Q: What does HSE06 give for SrGeOS (space group Pbcm, No. 57)?
A: The electronic part of the relative permittivity (ε_el) is 4.48, the refraction index is 2.12, the birefringence is 0.031, the normal-incidence reflectivity from ε_∞ is 0.128 and the electronic polarizability is 11.2 Å³ per formula unit.

Q: What does r²SCAN and HSE06 give for Cu₄PtO₅ (space group P2/m, No. 10)?
A: The electronic part of the relative permittivity (ε_el) is 5.92, the phonon contribution to the static permittivity is 2.33, the refraction index is 2.43, the birefringence is 0.205, the normal-incidence reflectivity from ε_∞ is 0.174 and the electronic polarizability is 16.6 Å³ per formula unit.

Task: estimate the PBE+U result for Ba₃V₄O₁₃ (space group C2/c, No. 15) (remark: it relaxed far from the starting structure).
Answer: electronic part of the relative permittivity (ε_el) 3.41

Task: estimate the r²SCAN and r²SCAN+rVV10 result for SrLa₂Te₄ (space group Cmcm, No. 63) (remark: has imaginary modes).
Answer: electronic part of the relative permittivity (ε_el) 7.20, refraction index 2.68, birefringence 0.050, normal-incidence reflectivity from ε_∞ 0.209, electronic polarizability 42.9 Å³ per formula unit and highest polar LO phonon frequency 173 1/cm